compound & symmetry & method & energy above hull [meV/atom] & cohesive energy [eV/atom] & density [g/cm³] \\
\hline
ordered Cs$_{0.5}$Rb$_{1.5}$CuAs & #6 & r2SCAN+rVV10 & 5 & 2.63 & 4.45 \\
KMgAlH6 & P312 & r2SCAN & 17 & 2.50 & 1.36 \\